DFT results

HfTi3C4 (space group Pm-3m) by DFT (r2SCAN) -> volume 10.8 Å³/atom
X2 phase Y<sub>2</sub>SiO<sub>5</sub>, point defect Mg<sub>Y</sub>, site 8f at 0.14 0.12 0.84, in the growth that favours it most by r²SCAN with HSE06 band edges (remark: further charges may be stable) -> formation energy with Fermi level at valence band top (charge +3) 0.23 eV, formation energy with Fermi level at valence band top (charge +2) -0.22 eV, formation energy with Fermi level at valence band top (charge +1) 0.82 eV, formation energy with Fermi level at valence band top (charge 0) 1.70 eV, formation energy with Fermi level at valence band top (charge -1) 3.37 eV
Cs<sub>2</sub>Ni<sub>3</sub>InF<sub>12</sub> (space group R-3m) by r²SCAN+U -> magnetic moment 0.00 μB/atom
La<sub>2</sub>Y<sub>2</sub>Ge<sub>2</sub>O (space group I4/mmm), (100) face, 9.1 Å film by HISS -> work function 3.10 eV
Sc<sub>2</sub>Ni<sub>2</sub>Sn (space group P4/mbm) by DFT (r2SCAN) -> unscreened plasma energy of free electrons 4.30 eV, least unscreened plasma energy over polarisations 3.08 eV, lowest plasmon 14.70 eV, plasmonic quality −ε1/ε2 at 633 nm 0.05, sunlight absorbed by an opaque piece 40 %, daylight through a 10 nm film 24 %
La<sub>2</sub>PdZn<sub>2</sub> (space group C2/m) by DFT (r2SCAN) -> reflectance (450 nm) 52 %, reflectance (550 nm) 60 %, reflectance (633 nm) 62 %, reflectance (650 nm) 63 %
TiZnSb (space group P4/nmm) by DFT (r2SCAN) (remark: metallic, and in good metals electrons carry most of the heat) -> bulk over shear modulus 1.68, longitudinal sound speed 4.82 km/s, transverse sound speed 2.77 km/s, mean sound speed 3.08 km/s, Debye temperature 343 K, minimum lattice thermal conductivity 0.81 W/(m K)
GaAl4As5 (space group I-4m2) by GFN1-xTB (tight binding) -> lowest optical phonon at the zone centre (negative if imaginary) 51.75 cm⁻¹
K<sub>3</sub>Y(BO<sub>3</sub>)<sub>2</sub> (space group Pnnm), at 300 K by DFT (r2SCAN) -> lattice thermal conductivity 1.1 W/(m K), isotopically pure lattice thermal conductivity 1.1 W/(m K), isochoric heat capacity 2.04 MJ/(m³ K)
Cd4ZnO5 (space group R3m), at 2 GPa by DFT (r2SCAN) -> onset of strong absorption (10 per μm) 1.859 eV, reflectance at 589 nm 13.68 %, refractive index at 589 nm 2.000, extinction coefficient at 589 nm 0.518, refractive index at 193 nm 1.824, extinction coefficient at 193 nm 0.568
VH<sub>2</sub>(110) [Fm-3m] on top of BaHfN<sub>2</sub>(001) [P4/nmm] by r²SCAN+rVV10 -> shortest distance across 2.03 Å, interface dipole 3.48 eV
BaSr3Pd (space group Cmc21) by r²SCAN+rVV10 -> resistivity times mean free path along worst axis 71.3 ×10⁻¹⁶ Ω m², spin polarisation of current -22 %